Al1 Pt2 Sc3 [Immm, orthorhombic], (001) in-plane biaxial strain of -2%
functional: r2SCAN
remark: without LO-TO splitting
highest zone-center phonon: 392 cm⁻¹

Ge1 P4 Sn1 Zn2 [I-4, tetragonal], +1.2% shear, axes [100] and [001]
functional: r2SCAN
remark: without LO-TO splitting
highest zone-center phonon: 375 cm⁻¹

As3 Bi4 Ga7 [R3m, rhombohedral]
functional: PET-OMAD-S (machine-learned potential)
remark: without LO-TO splitting
highest zone-center phonon: 245 cm⁻¹

B1 Co1 Mg1 [P4/nmm, tetragonal]
functional: PBEsol
remark: without LO-TO splitting
highest zone-center phonon: 549 cm⁻¹

RuSn [Pm-3m]
functional: PET-OMat-S (machine-learned potential)
remark: without LO-TO splitting
highest zone-center phonon: 156 cm⁻¹

La2BiRhO6 [P21/c]
functional: r2SCAN
remark: has imaginary modes; without LO-TO splitting
highest zone-center phonon: 565 cm⁻¹

KRbIn2As2O [Cm], +2.25% shear strain between [010] and [100]
functional: r2SCAN
remark: without LO-TO splitting
highest zone-center phonon: 583 cm⁻¹

Os2 P2 Sr1 [I4/mmm, tetragonal]
functional: r2SCAN
remark: without LO-TO splitting
highest zone-center phonon: 407 cm⁻¹